1. Ti2RuNiGe2 [Pmn2_1]: r2SCAN conventional cell volume 174.2 Å³, number of atoms in the cell 12
2. BaCa [P-3m1]: PET-OMat-S (machine-learned potential) cell volume V 207.4 Å³, number of formula units Z 2
3. double perovskite Ba2YSbO6: optB88-vdW unit-cell volume 607.3 Å³, number of formula units Z 4
4. GaAs: PET-OMat-S (machine-learned potential) conventional cell volume 190.6 Å³, number of formula units Z 4
5. PbSnSSe [R3m]: SevenNet-l3i5 (machine-learned potential) unit-cell volume (hexagonal axes) 329.1 Å³, number of formula units Z 3
6. Sc2CoSn6 [Cmmm]: r2SCAN cell volume V 401.2 Å³, number of atoms in the cell 18
7. ScThS3 [Cmcm]: r²SCAN+rVV10 unit cell volume (Z = 4) 426.2 Å³
8. YCu5 [F-43m]: PBEsol unit cell volume (24 atoms) 332.9 Å³
9. PbSiO4 [P222_1]: HSE12 unit-cell volume (Z = 2) 221.2 Å³
10. Cs2TiVCl6 [P-3m1]: r²SCAN+U+rVV10 volume of the unit cell 275.6 Å³, number of formula units Z 1
11. rocksalt HfN [Fm-3m]: PBEsol unit cell volume 91.22 Å³, number of atoms in the cell 8
12. Ru3Si [Fm-3m]: r2SCAN unit cell volume 217.2 Å³, number of atoms in the cell 16
13. TiSTe [R-3m]: HSE06+D3(BJ) cell volume V (hexagonal axes) 389.7 Å³, number of atoms in the cell 18
14. Pd5InAs [P4/mmm]: PBE unit-cell volume 116.3 Å³, number of formula units Z 1
15. Li7O2I3 [I4/mmm]: r²SCAN+D4 unit cell volume (Z = 2) 400.1 Å³, volume per atom 16.67 Å³
16. ZrGe2 [I4_1/amd]: r2SCAN volume of the unit cell (24 atoms) 438.0 Å³
17. Tl2CdGeS4 [I-42m]: r2SCAN conventional cell volume 403.3 Å³, number of atoms in the cell 16
18. Hf2SiO6 [I-42m]: PBE0 volume of the unit cell 201.2 Å³, number of atoms in the cell 18
19. In3Ag5S4 [Cm]: PBEsol volume of the conventional unit cell (24 atoms) 598.9 Å³
20. Ca3PtGa3Sn2 [P-62m]: r2SCAN cell volume 202.4 Å³, number of formula units Z 1
21. Y2ZnC [P63/mmc]: PET-OMat-S (machine-learned potential) volume of the conventional unit cell 170.6 Å³, number of atoms in the cell 8
22. CsLaP4O12 [P21]: optB86b-vdW unit cell volume (Z = 2) 588.6 Å³
23. NbWN2Cl2 [Cm]: vdW-DF-C09 cell volume V 177.4 Å³, number of formula units Z 2
24. pyrite-type PtSb2 [Pa-3]: N12 unit-cell volume (Z = 4) 265.8 Å³, volume per atom 22.15 Å³